YbP (Fm-3m) was studied in HSE, where its net spin moment equals 0.4 Bohr magnetons per atom.
Na3TbHfO5 (C2/c, No. 15) was studied in r²SCAN (remark: 4f moments left out), where its net spin moment equals 0.0 Bohr magnetons per atom.
Within r²SCAN, VWCr14 (Cmmm, No. 65) is found to have a net spin moment of 0.0 Bohr magnetons per atom.
FeCo2Ga3 (P4/mmm) was studied in r²SCAN, where its net spin moment equals 0.0 Bohr magnetons per atom.
MgMnRu2 (R-3m, No. 166) (+3% isotropic strain within the (0001) plane) was studied in BEEF-vdW, where its net spin moment equals 0.0 Bohr magnetons per atom.
SrZrO3 (P63/mmc, No. 194) was studied in r²SCAN, where its net spin moment equals 0.0 Bohr magnetons per atom.
TlCr3V2S8 (Cm, No. 8) was studied in r²SCAN, where its net spin moment equals 0.0 Bohr magnetons per atom.
Within r²SCAN, Ta6MnAl6 (R-3m) is found to have a net spin moment of 0.0 Bohr magnetons per atom.
Within r²SCAN, BaCa2MgRh (P4/mmm, No. 123) is found to have a net spin moment of 0.1 Bohr magnetons per atom.
Within r²SCAN, SrPd2Sb2 (P4/nmm, No. 129) is found to have a net spin moment of 0.0 Bohr magnetons per atom.
Dy2ZrS5 (Pnma, No. 62) was studied in r²SCAN+rVV10 (remark: 4f moments left out), where its net spin moment equals 0.0 Bohr magnetons per atom.
Within r²SCAN, SrIn2SnN4 (R3m, No. 160) is found to have a net spin moment of 0.0 Bohr magnetons per atom.
Within r²SCAN, Cu3NbO4 (I-42m, No. 121) is found to have a net spin moment of 0.0 Bohr magnetons per atom.
TaPt (Pmma, No. 51) was studied in r²SCAN, where its net spin moment equals 0.0 Bohr magnetons per atom.
Ni5Pb (Cmmm, No. 65) was studied in GGA-PBEsol, where its net spin moment equals 0.1 Bohr magnetons per atom.
Rb3La3UTe8 (R-3m) was studied in r²SCAN+rVV10, where its net spin moment equals 0.1 Bohr magnetons per atom.